First-principles data

We ran r2SCAN on SrMg$_{2}$Au$_{2}$Ga$_{2}$ in R-3m and found that its shortest Au–Ga distance is 2.59 angstrom, its shortest Mg–Au distance is 2.82 angstrom and its shortest Sr–Ga distance is 3.40 angstrom.